Task: estimate the DFT-r2SCAN result for tetragonal CsK₂RhO₄ (#121).
Answer: Vzz at the Cs nucleus -4.99 ×10²¹ V/m², Cs quadrupolar asymmetry parameter ηQ 0.00, Cs NQCC (absolute value) 0.414 MHz, highest Cs NQR frequency 0.089 MHz, Vzz at the K nucleus 3.92 ×10²¹ V/m² and K quadrupolar asymmetry parameter ηQ 0.00

Q: What does DFT-r2SCAN give for Ra2Lu(BO3)2Cl (P21/m)?
A: The Vzz at the Lu nucleus is 10.7 ×10²¹ V/m², the Lu quadrupolar asymmetry parameter ηQ is 0.29, the Lu NQCC (absolute value) is 904 MHz, the highest Lu NQR frequency is 192 MHz, the Vzz at the Cl nucleus is -1.15 ×10²¹ V/m² and the Cl quadrupolar asymmetry parameter ηQ is 0.92.

Task: estimate the DFT-r2SCAN result for orthorhombic Ta₃Mo (#65).
Answer: Vzz at the Mo nucleus -0.75 ×10²¹ V/m², Mo quadrupolar asymmetry parameter ηQ 0.55, Mo NQCC (absolute value) 0.401 MHz and highest Mo NQR frequency 0.114 MHz

Q: What does r2SCAN+U give for monoclinic La₂CuFeO₆ (#12)?
A: The Vzz at the La nucleus is -9.20 ×10²¹ V/m², the La quadrupolar asymmetry parameter ηQ is 0.74, the La NQCC (absolute value) is 45.8 MHz, the highest La NQR frequency is 9.24 MHz, the Vzz at the Cu nucleus is 0.66 ×10²¹ V/m² and the Cu quadrupolar asymmetry parameter ηQ is 0.25.

Task: estimate the DFT-r2SCAN result for V3Fe5 (Im-3m).
Answer: Vzz at the V nucleus -0.14 ×10²¹ V/m², V quadrupolar asymmetry parameter ηQ 0.00, V NQCC (absolute value) 0.174 MHz and highest V NQR frequency 0.037 MHz

Task: estimate the DFT-r2SCAN result for orthorhombic AgCuS₂ (#47).
Answer: Vzz at the S nucleus 4.44 ×10²¹ V/m², S quadrupolar asymmetry parameter ηQ 0.60, S NQCC (absolute value) 7.45 MHz and highest S NQR frequency 3.94 MHz

Q: What does DFT-r2SCAN give for orthorhombic BaAu₇Ge₂ (#65)?
A: The Vzz at the Ba nucleus is -8.76 ×10²¹ V/m², the Ba quadrupolar asymmetry parameter ηQ is 0.09, the Ba NQCC (absolute value) is 50.0 MHz, the highest Ba NQR frequency is 25.0 MHz, the Vzz at the Ge nucleus is -2.57 ×10²¹ V/m² and the Ge quadrupolar asymmetry parameter ηQ is 0.44.

Q: What does DFT-r2SCAN give for monoclinic Na₅GaPb₂ (#11)?
A: The Vzz at the Ga nucleus is -13.9 ×10²¹ V/m², the Ga quadrupolar asymmetry parameter ηQ is 0.06, the Ga NQCC (absolute value) is 57.6 MHz and the highest Ga NQR frequency is 28.8 MHz.

Task: estimate the DFT-r2SCAN result for trigonal Ba₃Zn₂In₂Ge₄ (#164).
Answer: Vzz at the Zn nucleus 10.3 ×10²¹ V/m², Zn quadrupolar asymmetry parameter ηQ 0.00, Zn NQCC (absolute value) 30.4 MHz, highest Zn NQR frequency 9.11 MHz, Vzz at the In nucleus 4.95 ×10²¹ V/m² and In quadrupolar asymmetry parameter ηQ 0.00

Q: What does r2SCAN+rVV10 give for orthorhombic K₂ZrSe₃ (#63)?
A: The Vzz at the K nucleus is -1.32 ×10²¹ V/m², the K quadrupolar asymmetry parameter ηQ is 0.73, the K NQCC (absolute value) is 1.93 MHz, the highest K NQR frequency is 1.05 MHz, the Vzz at the Zr nucleus is 3.06 ×10²¹ V/m² and the Zr quadrupolar asymmetry parameter ηQ is 0.88.

Task: estimate the DFT-r2SCAN result for monoclinic Na₂MgHfO₄ (#10).
Answer: Vzz at the Mg nucleus 0.97 ×10²¹ V/m², Mg quadrupolar asymmetry parameter ηQ 0.55, Mg NQCC (absolute value) 4.65 MHz, highest Mg NQR frequency 1.32 MHz, Vzz at the Hf nucleus -21.9 ×10²¹ V/m² and Hf quadrupolar asymmetry parameter ηQ 0.97

Task: estimate the r2SCAN+U result for monoclinic MgFeSi₂O₆ (#15).
Answer: Vzz at the Mg nucleus -2.43 ×10²¹ V/m², Mg quadrupolar asymmetry parameter ηQ 0.13, Mg NQCC (absolute value) 11.7 MHz, highest Mg NQR frequency 3.50 MHz, Vzz at the Fe nucleus 19.8 ×10²¹ V/m² and Fe quadrupolar asymmetry parameter ηQ 0.17